revPBE+D3 gives Magnéli phase O9V5 a m_spin(V) of 1.22 μ_B.